Calculated properties

crystal & space group & system & theory & remark & electronic specific heat coefficient [mJ/(mol K²)] \\
\hline
rhombohedral CuLaO$_{3}$ & - & -1.2% uniaxial strain along [0001] & PBEsol+DMFT & - & 3.660 \\
NiCo$_{2}$Mo$_{3}$ & P$\bar{6}$m2 & on the lattice of Mo3Ru2Ni & PBEsol+DMFT & - & 30.270 \\
Co2Ni7 & P-31m & - & PBEsol+DMFT & - & 170.55 \\
Ta2WMo & Fm-3m & - & PBEsol+DMFT & - & 6.468 \\
InZn$_{2}$MnN & P4/mmm & on the lattice of MnCo2InN & PBEsol+DMFT & - & 33.235 \\
WNb & Cmmm & - & PBEsol+DMFT & - & 2.890 \\
Au$_{2}$NiIr$_{2}$ & R$\bar{3}$m & on the lattice of Ir2Cu2Ni & PBEsol+DMFT & - & 11.155 \\
Fe$_{3}$Cd$_{2}$Si & R$\bar{3}$m & +1.6% biaxial strain in the (0001) plane & PBEsol+DMFT & - & 183.48 \\
Pt2Pd3Cu & P4/mmm & - & PBEsol+DMFT & - & 18.108 \\
Cu$_{3}$Ag$_{2}$Co$_{2}$ & R3m & at 6 GPa & PBEsol+DMFT & - & 78.19 \\
Co4AgSn5 & P4/mmm & - & PBEsol+DMFT & - & 42.30 \\
Sc2CrNi9 & P4/mmm & +0.5% uniaxial strain along [001] & PBEsol+DMFT & - & 52.16 \\
vanadium oxide dichloride (VOCl2) & C2/m & on the lattice of NbOCl2 & PBEsol+DMFT & - & 32.064 \\
ZrNiAs & Cmcm & +1.6% biaxial strain in the (001) plane, other dimensions held & PBEsol+DMFT & - & 6.594 \\
V$_{2}$TaN$_{3}$ & P4/mmm & - & PBEsol+DMFT & - & 15.186 \\
TaVCB & P$\bar{6}$m2 & on the lattice of VTaCN & PBEsol+DMFT & - & 3.496 \\
MoAgCl6 & R-3 & +2% uniaxial strain along [1-100] & PBEsol+DMFT & - & 41.760 \\
MgHfPd2 & Cmmm & - & PBEsol+DMFT & - & 5.484 \\
(010) Ag$_{2}$FeLa$_{5}$ surface & Pbam & 18.3 Å film & PBEsol+DMFT & - & 20.288 \\
CuScO$_{3}$ & R$\bar{3}$c & - & PBEsol+DMFT & - & 4.485 \\
Heusler SnPd$_{2}$Ti & Fm$\bar{3}$m & - & PBEsol+DMFT & - & 6.188 \\
Al$_{2}$Fe$_{3}$Mn & Cmmm & at 6 GPa & PBEsol+DMFT & - & 66.78 \\
Rh$_{2}$FeS$_{4}$ & P$\bar{1}$ & - & PBEsol+DMFT & - & 21.385 \\
LaRuPbSi & P21/m & - & PBEsol+DMFT & - & 4.112 \\
RuYSi & P4/nmm & - & PBEsol+DMFT & - & 4.602 \\
CoSiN2 & P63/mmc & - & PBEsol+DMFT & - & 6.456 \\
NiIr$_{3}$ & P$\bar{6}$m2 & - & PBEsol+DMFT & - & 16.332 \\
TiWSr$_{2}$O$_{6}$ & C2/m & -2.4% uniaxial strain along [100], other dimensions held & PBEsol+DMFT & - & 8.13 \\
Ag$_{3}$Au$_{4}$Pd & I4/mmm & +1.2% biaxial strain in the (001) plane & PBEsol+DMFT & - & 5.328 \\
IrNi6Au & P4/mmm & - & PBEsol+DMFT & - & 53.216 \\
B11 AgTi & P4/nmm & +3.6% shear strain between [100] and [001] & PBEsol+DMFT & - & 2.100 \\
GaCoV$_{3}$Te$_{8}$ & R3m & - & PBEsol+DMFT & doubtful: the cell's symmetry or starting geometry may have kept it from a lower structure & 109.72 \\